Computed values

AgAu5 in C2/m, No. 12, (001) slab, slab: large
functional: DFT (r2SCAN)
DFT-r2SCAN OH adsorption energy: 0.74 eV